- Pb₆SeTe₅ (#12), +1.2% isotropic strain within the (100) plane: HSE06@PBE calculated Eg (direct) 1.085 eV
- cubic zinc sulfide: DFT (PBEsol) calculated Eg (direct) 2.083 eV; vs measured: band gap = 3.84 eV (β, zincblende)
- SnGeO2 (Pnma): HSE06@PBE calculated Eg (direct) 3.274 eV
- zinc selenide (ZnSe), +2% isotropic strain within the (001) plane: GW (G0W0@PBE) calculated Eg (direct) 2.195 eV; vs measured: unstrained ZnSe (F-43m): band gap = 2.7 eV (bulk)